HSE06 + SOC gives holes in CsLiBr2 (P4/nmm) an absolute Seebeck coefficient S(T = 600 K) at doping level N = 1e+18 cm⁻³ of 707 μV K⁻¹, an absolute Seebeck coefficient S(T = 600 K) at doping level N = 1e+19 cm⁻³ of 509 μV K⁻¹, an absolute Seebeck coefficient S(T = 600 K) at doping level N = 1e+20 cm⁻³ of 311 μV K⁻¹ and an absolute Seebeck coefficient S(T = 600 K) at doping level N = 1e+21 cm⁻³ of 123 μV K⁻¹.
r2SCAN gives Y3Pd2In4 (P-6) a CIELAB lightness L* of 78, a CIELAB a* of -2, a CIELAB b* of 4 and a CIELAB chroma C* of 5.
r2SCAN gives La2YAl2 (Immm) an ε2 at 3 eV excluding the intraband (Drude) term of 12 and an ε2 at 5 eV excluding the intraband (Drude) term of 6.0.
BEEF-vdW gives BaSrAu4 (Immm) a DOS near EF (about ±0.2 eV) of 0.305 states/eV per atom.
r²SCAN + SOC gives Ni14PtGe (Amm2) a μ₀M_spin of 0.64 T.
HSE06 predicts that Na2PdS2 (Cmc2_1) has a calculated minimum vertical gap between the valence and conduction bands of 2.60 eV.
r2SCAN gives NiCr3S6 (R-3) an average vibrational frequency of the nickel atoms of 131 cm⁻¹, an average vibrational frequency of the chromium atoms of 209 cm⁻¹ and an average vibrational frequency of the sulfur atoms of 258 cm⁻¹.
r2SCAN predicts that La15RuO16Se4S8 (Pmm2) has a heat of formation of -2.95 eV/atom.